DFT results

DFT-r2SCAN gives MoO₃ (space group P6₃) an electron band mass of 1.20 mₑ.
r2SCAN+U+rVV10 gives Fe2PdCl8 (space group C2/m) an electron band mass of 29.00 mₑ.
MS0 gives InGaAl₂Sb₄ (space group P-42m) an electron band mass of 0.13 mₑ.
r2SCAN+U predicts that CaCo(CO3)2 (space group R-3) has an electron band mass of 8.40 mₑ.
DFT-PBEsol gives CaMgSe₂ (space group R-3m) an electron band mass of 0.41 mₑ.
DFT-HSE06 gives Si₂CN₄ (space group Aea2) (-1.5% (010) biaxial strain) an electron band mass of 1.01 mₑ.
r2SCAN+rVV10 gives Cs₂YScTe₄ (space group P2/m) an electron band mass of 0.61 mₑ.
DFT-r2SCAN gives InAlGa2As2Sb2 (space group Cm) an electron band mass of 0.06 mₑ.
DFT-r2SCAN predicts that Na5ErMo4O16 (space group I41/a) has an electron band mass of 4.30 mₑ.
DFT-r2SCAN predicts that Sr₄ZnRe₂O₁₂ (space group R-3m) has an electron band mass of 2.00 mₑ.
DFT-r2SCAN predicts that Dy4B4O11F2 (space group C2/c) has an electron band mass of 2.50 mₑ.
r2SCAN+rVV10 predicts that K₄La₃ScS₈ (space group R-3m) has an electron band mass of 0.77 mₑ.
LDA+SOC gives Sr4SeTeS2 (space group Cmmm) (remark: doubtful) an electron band mass of 0.34 mₑ.
r2SCAN+rVV10 predicts that TlAg₃HfTe₄ (space group P-43m) has an electron band mass of 0.71 mₑ.
DFT-r2SCAN gives La₄AlSiNO₈ (space group P2₁/c) an electron band mass of 0.70 mₑ.
DFT-PBEsol gives AgGaTe₂ (space group I-42d) (remark: doubtful: the gap is so narrow that the bands may be inverted) an electron band mass of 0.03 mₑ.
HISS predicts that a two-dimensional structure of In₂SiS₂Se (space group P-1) (2-layer stack) (remark: doubtful) has an electron band mass of 0.98 mₑ.
r2SCAN+U gives LiNi6O6F (space group I4/mmm) an electron band mass of 1.50 mₑ.
DFT-HSE06 predicts that Li5PO5 (space group C2/m) has an electron band mass of 0.79 mₑ.
r2SCAN+rVV10 predicts that NaInTeSe (space group Cc) has an electron band mass of 0.23 mₑ.
DFT-r2SCAN gives TlHGeF6 (space group P1) an electron band mass of 0.82 mₑ.
r2SCAN+D4 gives C₁₆H₂Br₂F₁₀N₄ (space group P-1) (pressurized to 4 GPa) (remark: doubtful) an electron band mass of 3.76 mₑ.
r2SCAN+rVV10 predicts that CsLuFeS3 (space group Cmcm) has an electron band mass of 3.00 mₑ.
r2SCAN+rVV10 predicts that Ra₂PoF₂ (space group I4/mmm) has an electron band mass of 0.21 mₑ.
r2SCAN+rVV10 gives KNaSc2Cl8 (space group P2/m) an electron band mass of 2.50 mₑ.
r2SCAN+U predicts that Sr3CaV4O12 (space group Cm) has an electron band mass of 2.30 mₑ.
DFT-r2SCAN predicts that Gd₃NbO₇ (space group P-1) has an electron band mass of 2.10 mₑ.
DFT-r2SCAN gives AgVAsO₆ (space group C2/c) an electron band mass of 1.90 mₑ.
r2SCAN+U predicts that VOF₂ (space group P1) has an electron band mass of 13.00 mₑ.
DFT-HSE06 gives Rb₂LaLuTe₄ (space group P2/m) (remark: doubtful) an electron band mass of 0.46 mₑ.
r2SCAN+rVV10 predicts that Cs2RbYBr6 (space group P21/c) has an electron band mass of 3.50 mₑ.
r2SCAN, without spin-orbit coupling, over all directions gives GaAlSb₂ (space group R3m) an electron band mass of 0.07 mₑ.